Within r2SCAN, TiNiRuIr (space group Pmmm, #47) is found to have a plasma frequency of 5.81 eV, a rms Fermi velocity of 4.59 ×10⁵ m/s, a resistivity times mean free path of 7.43 ×10⁻¹⁶ Ω m², a lowest plasma frequency of 4.99 eV, a highest plasma frequency of 6.21 eV and a resistivity times mean free path along best axis of 6.26 ×10⁻¹⁶ Ω m².
Sr2Pt8Ge (space group Amm2, #38) was studied in r2SCAN, where its interband ε2 (3 eV) equals 12 and its interband ε2 (5 eV) equals 5.3.
MgCrSi2O6 (space group Pbca, #61) was studied in r2SCAN+U, where its electron mass (along c) equals 14 m_e, its electron mass (along a) equals 20 m_e and its electron mass (along b) equals 30 m_e.
Within HSE06, Hf3C2N (space group P-3m1, #164) is found to have a density of states within about 0.2 eV of the Fermi level of 0.127 states/eV per atom.